Simulation summary

crystal	space group	theory	result
Al3O4	P21/m, #11	r²SCAN+rVV10	unit cell volume (42 atoms) 422.1 Å³; volume per atom 10.05 Å³
HfTa4C4P	I4/mmm	PBEsol	unit cell volume (20 atoms) 244.1 Å³
C16H11BrO	P21/c	rVV10	unit cell volume 1190 Å³; number of atoms in the cell 116
wurtzite gallium nitride	P63mc, #186	PET-OMat-S+D3(BJ) (machine-learned potential)	unit cell volume 46.06 Å³; number of atoms in the cell 4
KBe4As3	P4/mmm, #123	r2SCAN	unit cell volume 139.5 Å³; number of formula units Z 1; volume per atom 17.43 Å³
ScNbN2	R-3m, #166	r2SCAN	unit cell volume (hexagonal axes) 130.7 Å³; number of formula units Z 3
KBaMo6Se6	P-6	PBEsol	unit cell volume 305.6 Å³; number of atoms in the cell 14
ZnMoN2	R3m, #160	rev-vdW-DF2	unit cell volume (hexagonal axes) 126.2 Å³; number of atoms in the cell 12; volume per atom 10.52 Å³